Simulation summary

| Formula | Space group | Case | Functional | Result |
|---|---|---|---|---|
| HgMg3Se4 | Pmn2_1 | vanadium on the Mg site, 4b (0.25 0.33 0.5), allowed μ_i giving the lowest defect E_form | r2SCAN+rVV10 with HSE06 band edges | formation energy with Fermi level at valence band top (charge +3) -0.86 eV; formation energy with Fermi level at valence band top (charge +2) -0.87 eV; formation energy with Fermi level at valence band top (charge +1) -0.49 eV; formation energy with Fermi level at valence band top (charge 0) 1.36 eV; formation energy with Fermi level at valence band top (charge -1) 4.46 eV; formation energy with Fermi level at valence band top (charge -2) 6.56 eV |
| Sn3Pd2RhY3 | P-62m | - | r2SCAN | colour CIELAB (L*) 74; colour CIELAB (a*) 2; colour CIELAB (b*) -1; colour CIELAB (C*) 3 |
| ScPdCuIn | F-43m | - | r2SCAN | electrons per atom (filled shells, Sc 3d) 1.8; band centre from the Fermi level (filled shells, Sc 3d) -2.26 eV; electrons per atom (filled shells, Pd 4d) 9.3; band centre from the Fermi level (filled shells, Pd 4d) -3.43 eV; electrons per atom (filled shells, Cu 3d) 9.7; band centre from the Fermi level (filled shells, Cu 3d) -3.22 eV |
| CaTaB4 | P6/mmm | - | r2SCAN | density 7.06 g/cm³; energy above competing phases -9 meV/atom; cohesive energy 6.40 eV/atom; states at Fermi level 0.30 per eV per atom |